Calculated properties

r²SCAN with HSE06 band edges run on TiSi/O-terminated diamond (110) interface (remark: this method failed its lab check) finished: electron barrier height = 3.27 eV, hole barrier height = 2.02 eV
r²SCAN+rVV10 with HSE06 band edges run on TaN (10-11) [P-6m2]/SnSb2Te4 (0001) [R-3m] (remark: this method failed a lab check: a barrier's change between two metals on one substrate) finished: electron barrier height = -0.26 eV, hole barrier height = 0.48 eV